DFT results

Task: estimate the r²SCAN+rVV10 result for tetragonal Y2BiO2 (001)/monoclinic La2Si2O7 (011) (remark: this method failed a lab check: work of separation).
Answer: separation work 0.33 J/m^2